Calculated properties

According to DFT-r2SCAN, tetragonal Cu2MoTi2 in I4/mmm has an E_form of -0.16 eV atom⁻¹. According to DFT-PBEsol, rock-salt MgSe has a G_VRH of 44.79 GPa, a Young's modulus (Voigt–Reuss–Hill average) of 109.4 GPa, a c11 of 128.5 GPa, a c12 of 33.74 GPa and a c44 of 43.13 GPa. According to r2SCAN+rVV10, orthorhombic BeThLaSi3 in Imm2 has a crystal density of 6.39 g/cm3, an energy above the lowest-energy combination of other phases of 27 meV/atom, an atomisation energy per atom of 5.51 eV atom⁻¹ and an electronic DOS g(EF) of 0.32 per eV per atom. According to PBE0, rock-salt BaS in Fm-3m has a computed direct band gap of 4.064 eV. In the lab, BaS (Fm-3m) shows a smallest direct gap of 3.94 eV (NaCl type, single crystal, 2 K, direct gap at X point).